r²SCAN run on Ag5Pd6As (space group Immm, No. 71) finished: conventional cell volume = 383.3 Å³, number of atoms in the cell = 24, volume per atom = 15.97 Å³
r²SCAN run on Zr4PN3 (space group P6_3/mmc, No. 194) finished: volume of the unit cell (16 atoms) = 216.8 Å³
r²SCAN+rVV10 run on RbIr2P2 (space group I4/mmm) finished: volume of the conventional unit cell = 208.1 Å³, number of atoms in the cell = 10
r²SCAN run on Cu3BaB2 (space group P6/mmm, No. 191) finished: volume of the conventional unit cell (Z = 1) = 80.54 Å³
r²SCAN run on pretulite (ScPO4) finished: unit cell volume (24 atoms) = 251.5 Å³, volume per atom = 10.48 Å³
r²SCAN run on chalcopyrite InAgS2 (space group I-42d, No. 122) finished: cell volume V (Z = 4) = 393.4 Å³
r²SCAN run on La4AsP2 (space group Cmc2_1, No. 36) finished: volume of the conventional unit cell (Z = 4) = 835.0 Å³
PET-MAD-S 1.6 (machine-learned potential) run on MoWN (space group I4_1md, No. 109) finished: cell volume = 143.9 Å³, number of formula units Z = 4, volume per atom = 11.99 Å³
GGA-PBEsol run on phenacite-type Ge3N4 finished: cell volume (14 atoms) = 173.0 Å³
r²SCAN run on VAu (space group Pmma) finished: conventional cell volume = 60.44 Å³, number of atoms in the cell = 4, volume per atom = 15.11 Å³
r²SCAN+rVV10 run on CdBa (space group Pm-3m, No. 221) finished: volume of the unit cell (Z = 1) = 73.90 Å³
PET-OMat-S (machine-learned potential) run on InBi2N3 (space group P-3m1, No. 164) finished: cell volume = 188.0 Å³, number of atoms in the cell = 12
r²SCAN run on Os2PbO6 (space group Amm2, No. 38) finished: cell volume = 239.8 Å³, number of atoms in the cell = 18
LDA run on MgZrNi2Sb2 (space group R3m) finished: unit cell volume (hexagonal axes) = 321.1 Å³, number of formula units Z = 3
r²SCAN run on CuPdNb (space group P-6m2, No. 187) finished: unit cell volume (3 atoms) = 44.07 Å³, volume per atom = 14.69 Å³
vdW-DF2 run on NbC (space group P6_3/mmc, No. 194) finished: volume of the unit cell = 56.30 Å³, number of formula units Z = 2